HfZn₆Zr₂ [P6/mmm, hexagonal] / r²SCAN / avg. Bader vol. (Hf) 15.8 Å³ / avg. Bader vol. (Zr) 15.7 Å³ / avg. Bader vol. (Zn) 17.4 Å³
HfWZn₄ [F4̄3m, cubic] / r²SCAN / avg. Bader vol. (Hf) 14.1 Å³ / avg. Bader vol. (W) 20.7 Å³ / avg. Bader vol. (Zn) 13.3 Å³
CaHf₃O₈Rb₂ [R3m, rhombohedral] / r²SCAN / avg. Bader vol. (Rb) 27.6 Å³ / avg. Bader vol. (Ca) 11.5 Å³ / avg. Bader vol. (Hf) 10.4 Å³ / avg. Bader vol. (O) 16.9 Å³
Cs₄F₇Y [C2/m, monoclinic] / r²SCAN / avg. Bader vol. (Cs) 36.2 Å³ / avg. Bader vol. (Y) 12.3 Å³ / avg. Bader vol. (F) 18.3 Å³
AuRh₂Ti [P4/mmm, tetragonal] / r²SCAN / avg. Bader vol. (Ti) 9.2 Å³ / avg. Bader vol. (Rh) 16.0 Å³ / avg. Bader vol. (Au) 17.8 Å³
ScSr₃Te₈Y₃ [R3̄m, rhombohedral] / r2SCAN+rVV10 / avg. Bader vol. (Sr) 20.1 Å³ / avg. Bader vol. (Y) 16.9 Å³ / avg. Bader vol. (Sc) 12.8 Å³ / avg. Bader vol. (Te) 47.4 Å³
CrEr₃S₆ [Pnnm, orthorhombic] / r²SCAN / avg. Bader vol. (Er) 14.4 Å³ / avg. Bader vol. (Cr) 9.8 Å³ / avg. Bader vol. (S) 23.7 Å³
C₁₀H₁₀BrO₅P [P1̄, triclinic] / r2SCAN+rVV10 / avg. Bader vol. (C) 10.2 Å³ / avg. Bader vol. (H) 4.4 Å³ / avg. Bader vol. (P) 3.6 Å³ / avg. Bader vol. (O) 16.7 Å³ / avg. Bader vol. (Br) 34.9 Å³
HfIn₃Mg₂ [Cmmm, orthorhombic] / r²SCAN / avg. Bader vol. (Mg) 7.0 Å³ / avg. Bader vol. (Hf) 21.6 Å³ / avg. Bader vol. (In) 31.1 Å³
As₂O₈SrTi [C2/m, monoclinic] / r²SCAN / avg. Bader vol. (Sr) 17.9 Å³ / avg. Bader vol. (Ti) 6.8 Å³ / avg. Bader vol. (As) 7.8 Å³ / avg. Bader vol. (O) 15.6 Å³
AlGa₅Rh₆ [Immm, orthorhombic] / r²SCAN / avg. Bader vol. (Rh) 17.1 Å³ / avg. Bader vol. (Ga) 10.8 Å³ / avg. Bader vol. (Al) 5.2 Å³
Tl4Se2S [Cmcm] / r2SCAN+rVV10 / avg. Bader vol. (Tl) 29.4 Å³ / avg. Bader vol. (Se) 32.2 Å³ / avg. Bader vol. (S) 29.2 Å³
Co₄CrNi [P4/mmm, tetragonal] / r²SCAN / avg. Bader vol. (Cr) 10.4 Å³ / avg. Bader vol. (Co) 10.9 Å³ / avg. Bader vol. (Ni) 10.9 Å³
Ac₂LiS₅Y [Cmc2₁, orthorhombic] / r²SCAN / avg. Bader vol. (Li) 3.5 Å³ / avg. Bader vol. (Y) 14.6 Å³ / avg. Bader vol. (Ac) 24.0 Å³ / avg. Bader vol. (S) 30.0 Å³
ScHf4Se8 [R-3m] / r²SCAN / avg. Bader vol. (Sc) 11.1 Å³ / avg. Bader vol. (Hf) 13.6 Å³ / avg. Bader vol. (Se) 30.3 Å³
Ga₂LaRh₂Sc [P3̄m1, trigonal] / r²SCAN / avg. Bader vol. (La) 24.2 Å³ / avg. Bader vol. (Sc) 10.2 Å³ / avg. Bader vol. (Rh) 23.0 Å³ / avg. Bader vol. (Ga) 19.0 Å³